Task: estimate the HSE result for Fr2NaYF6 (Fm-3m).
Answer: calculated smallest direct band-gap energy Eg,dir 8.58 eV, calculated band gap with SOC 8.05 eV and calculated lowest direct bandgap including spin-orbit interaction 8.05 eV